Simulation summary

We ran r2SCAN on intermetallic Ti₃In (I4/mmm) and found that its total magnetic moment per formula unit is 0.00 μB.
When intermetallic MnOsAl₃ (I4mm) is calculated with r2SCAN, the total magnetic moment per formula unit is 0.00 μB.
We ran r2SCAN on CrV2O6 (Pc) and found that its total magnetic moment per formula unit is 4.00 μB.
We ran TASK on europium copper arsenide (EuCuAs) (I4₁md) and found that its total magnetic moment per formula unit is 7.00 μB.
We ran r2SCAN+rVV10 on iron copper gold phosphide (Fe₂CuAuP₂) (Cm) and found that its total magnetic moment per formula unit is 0.1 μB.
When sodium calcium cerium chloride (NaCaCeCl₆) (P3̄1c) is calculated with r2SCAN+U, the total magnetic moment per formula unit is 1.00 μB.
We ran r2SCAN+U on lithium plutonium titanium fluoride (Li₂PuTiF₈) (I4̄) and found that its total magnetic moment per formula unit is 6.0 μB.
We ran r2SCAN on Sc6InSe2S7 (C2/m) and found that its total magnetic moment per formula unit is 0.00 μB.
When strontium cobalt zinc fluoride (Sr₂CoZn₂F₁₀) (C2/m) is calculated with r2SCAN, the total magnetic moment per formula unit is 0.00 μB.
When Ag1 Cu1 Hg1 Se4 Si1 (I4̄) is calculated with r2SCAN+rVV10, the total magnetic moment per formula unit is 0.00 μB.
When Li1 Sb3 Si2 (Imm2) is calculated with HSEsol, the total magnetic moment per formula unit is 0.00 μB.
When O6 Sb1 Ti1 V1 (P4₂nm) is calculated with r2SCAN+U, the total magnetic moment per formula unit is 0.00 μB.
We ran r2SCAN on silver palladium fluoride (Ag₄PdF₇) (P1) and found that its total magnetic moment per formula unit is 1.00 μB.
We ran r2SCAN on lanthanum technetium silicide (LaTc₃Si₂) (P6/mmm) (remark: the magnetic order is undecided) and found that its total magnetic moment per formula unit is 1.95 μB.
We ran PBE on β-Zn₂V₂O₇ and found that its total magnetic moment per formula unit is 0.00 μB.
We ran PBEsol on hexagonal MnSb and found that its total magnetic moment per formula unit is 3.13 μB.